Simulation summary

InGaSe2Te (space group R3m, rhombohedral) | PBE+D3(BJ) | unit-cell volume (hexagonal axes): 369.2 Å³ | number of atoms in the cell: 15
Ga2In2P3As (space group I-4m2, tetragonal) | PBEsol | unit cell volume: 747.7 Å³ | number of formula units Z: 4 | volume per atom: 23.36 Å³
HfTi2Mn (space group Immm, orthorhombic) | r2SCAN | conventional cell volume: 131.5 Å³ | number of atoms in the cell: 8
Sr2PtH4 (space group I4/mmm, tetragonal) | r2SCAN | conventional cell volume (Z = 2): 205.0 Å³
SrCaBr2Cl2 (space group R3m, rhombohedral) | PBE | cell volume (hexagonal axes): 539.7 Å³ | number of formula units Z: 3
Hg3Se2Cl2 (space group I213) | MACE-MPA-0 (machine-learned potential) | unit-cell volume (Z = 4): 825.7 Å³ | volume per atom: 29.49 Å³
LaY4Au (space group P4/mmm, tetragonal) | PBEsol | cell volume V (Z = 1): 172.4 Å³
CuNi3Au3In3 (space group P3m1, trigonal) | PBEsol | volume of the conventional unit cell: 164.7 Å³ | number of formula units Z: 1
CsIO3 (space group R3m, rhombohedral) | SCAN | unit cell volume (hexagonal axes, Z = 3): 304.6 Å³
Li2ZnNb4O12 (space group P1, triclinic) | r2SCAN | unit cell volume (Z = 1): 215.8 Å³
SnPb2S2I2 (space group C2/m, monoclinic) | SCAN+rVV10 | cell volume: 468.4 Å³ | number of atoms in the cell: 14
GdMnO3 (space group Pnma, orthorhombic) | HSE06+D3 | volume of the conventional unit cell: 226.4 Å³ | number of formula units Z: 4 | volume per atom: 11.32 Å³
Sc3TiCo2 (space group Cmcm, orthorhombic) | r2SCAN | unit cell volume: 423.4 Å³ | number of atoms in the cell: 24
LaIr2Zn2B (space group P4/mmm, tetragonal) | LAK | volume of the unit cell (6 atoms): 102.1 Å³
Nb2Al (space group I4/mcm, tetragonal) | PET-MAD-S 1.6 (machine-learned potential) | unit cell volume: 209.2 Å³ | number of atoms in the cell: 12 | volume per atom: 17.43 Å³
Bi4Sb2S9 (space group P21/m, monoclinic) | r²SCAN+rVV10 | cell volume: 750.3 Å³ | number of formula units Z: 2 | volume per atom: 25.01 Å³
UHg2 (space group P6/mmm, hexagonal) | MACE-MPA-0 (machine-learned potential) | volume of the unit cell (3 atoms): 69.38 Å³ | volume per atom: 23.13 Å³
RbSrRhF6 (space group P312, trigonal) | AM05 | volume of the unit cell: 155.9 Å³ | number of atoms in the cell: 9
Cd5ZnS2Se4 (space group P31m, trigonal) | MACE-MPA-0 (machine-learned potential) | unit cell volume (12 atoms): 333.3 Å³
TaMoN (space group P4/nmm, tetragonal) | r2SCAN | volume of the unit cell: 73.98 Å³ | number of atoms in the cell: 6
GdMn4P12 (space group Im-3) | PBE+U | cell volume (Z = 2): 498.8 Å³
BSe (space group R3m, rhombohedral) | vdW-DF-cx | unit-cell volume (hexagonal axes): 193.9 Å³ | number of formula units Z: 6
Sc2SiGe (space group Pm) | MACE-MPA-0 (machine-learned potential) | unit cell volume: 74.52 Å³ | number of atoms in the cell: 4
Mg6S3Se2Te (space group Cm) | PET-OMAD-S (machine-learned potential) | unit-cell volume (Z = 2): 607.1 Å³ | volume per atom: 25.30 Å³